We ran HSE on the N 1s core level of pyrite-type GeN2 and found that its binding energy E_B (E_VBM = 0) is 397.24 eV. We ran HSE on the O 1s core level of pyrochlore scandium pyrosilicate and found that its binding energy E_B (E_VBM = 0) is 527.36 eV. We ran r²SCAN on the O 1s core level of orthorhombic copper(II) metasilicate (Pmma, no. 51) (reference: IrO2, in space group 136) and found that its binding energy E_B (E_VBM = 0) is 530.28 eV, its core-level binding energy shift is 0.28 eV, its ΔBE (initial-state contribution) is -2.07 eV and its final-state relaxation component of ΔBE is 2.35 eV. We ran r²SCAN on the V 2p core level of zircon gadolinium orthovanadate (reference: vanadium, in space group 229) and found that its binding energy E_B (E_VBM = 0) is 514.14 eV, its core-level binding energy shift is 2.04 eV, its ΔBE (initial-state contribution) is -0.03 eV and its final-state relaxation component of ΔBE is 2.08 eV. When the Sb 3d core level of cubic In3GaSb4 (P-43m, no. 215) (reference: antimony, in space group 166) is calculated with r²SCAN, the binding energy E_B (E_VBM = 0) is 527.54 eV, the core-level binding energy shift is -0.66 eV, the ΔBE (initial-state contribution) is -0.95 eV and the final-state relaxation component of ΔBE is 0.29 eV. When the Te 3d5/2 core level of HgCd7Te8 (F-43m) is calculated with HSE, the binding energy E_B (E_VBM = 0) is 568.87 eV. When the P 2p3/2 core level of monoclinic beryllium diphosphide (C2/c, no. 15) is calculated with HSE, the binding energy E_B (E_VBM = 0) is 128.86 eV. When the Hg 4f7/2 core level of cinnabar-type mercury(II) selenide (P3221, no. 154) is calculated with HSE, the binding energy E_B (E_VBM = 0) is 98.36 eV. We ran r²SCAN on the V 2p core level of LaV3O9 (P21/m) (reference: vanadium, in space group 229) and found that its binding energy E_B (E_VBM = 0) is 514.50 eV, its core-level binding energy shift is 2.40 eV, its ΔBE (initial-state contribution) is 0.44 eV and its final-state relaxation component of ΔBE is 1.96 eV. We ran HSE on the In 3d5/2 core level of delafossite copper indium oxide (R-3m, no. 166) and found that its binding energy E_B (E_VBM = 0) is 440.99 eV. We ran r²SCAN on the Sn 3d core level of cubic SrCu3Sn4O12 (Im-3, no. 204) (reference: white tin, in space group 141) and found that its binding energy E_B (E_VBM = 0) is 485.04 eV, its core-level binding energy shift is 0.14 eV, its ΔBE (initial-state contribution) is -1.45 eV and its final-state relaxation component of ΔBE is 1.59 eV. When the Sc 2p core level of 2H-copper scandium oxide (P63/mmc, no. 194) (reference: scandium, in space group 194) is calculated with r²SCAN, the binding energy E_B (E_VBM = 0) is 399.74 eV, the core-level binding energy shift is 1.44 eV, the ΔBE (initial-state contribution) is -0.73 eV and the final-state relaxation component of ΔBE is 2.17 eV. When the Sr 3d core level of SrAg2P4O12 (P4/nbm) (reference: strontium, in space group 225) is calculated with r²SCAN, the binding energy E_B (E_VBM = 0) is 132.48 eV, the core-level binding energy shift is -1.72 eV, the ΔBE (initial-state contribution) is -4.06 eV and the final-state relaxation component of ΔBE is 2.33 eV. We ran r²SCAN on the Ba 3d core level of tetragonal BaAgTeF (P4/nmm, no. 129) (reference: barium, in space group 229) and found that its binding energy E_B (E_VBM = 0) is 780.19 eV, its core-level binding energy shift is -0.31 eV, its ΔBE (initial-state contribution) is -1.86 eV and its final-state relaxation component of ΔBE is 1.56 eV. When the Zr 3d5/2 core level of monoclinic GdZrF7 (P21, no. 4) is calculated with HSE, the binding energy E_B (E_VBM = 0) is 178.11 eV. We ran r²SCAN on the Ca 2p core level of hexagonal CaTa4O11 (P6322, no. 182) (reference: calcium, in space group 225) and found that its binding energy E_B (E_VBM = 0) is 344.37 eV, its core-level binding energy shift is -1.83 eV, its ΔBE (initial-state contribution) is -4.44 eV and its final-state relaxation component of ΔBE is 2.61 eV. We ran HSE on the Al 2p3/2 core level of CuPt-ordered GaAlAs2 and found that its binding energy E_B (E_VBM = 0) is 72.83 eV. We ran HSE on the Ti 2p3/2 core level of Zn2TiO4 (P4322) and found that its binding energy E_B (E_VBM = 0) is 455.49 eV.